{"formula": "Zn₂Zr₃Si₃", "sg": "Pmma", "xc": "r²SCAN", "conventional cell volume [Å³]": 271.2, "number of atoms in the cell": 16, "volume per atom [Å³]": 16.95}
{"formula": "Al₂InN₃", "sg": "I-4m2", "xc": "r2SCAN+D4", "conventional cell volume [Å³]": 142.4, "number of formula units Z": 2}
{"formula": "Na₃SbO₄ (sodium orthoantimonate)", "sg": "P-43n", "xc": "MACE-MPA-0 (machine-learned potential)", "volume of the conventional unit cell [Å³]": 249.6, "number of formula units Z": 2, "volume per atom [Å³]": 15.60}
{"formula": "CuGeSbTe", "sg": "R3m", "xc": "SevenNet-0 (machine-learned potential)", "cell volume (hexagonal axes) [Å³]": 338.4, "number of atoms in the cell": 12}